Computed values

formula  space group  case  functional  net magnetic moment μ [μ_B/atom]
trigonal VTiS4  P-3m1  keeping the HfVS4 lattice  LDA  0.1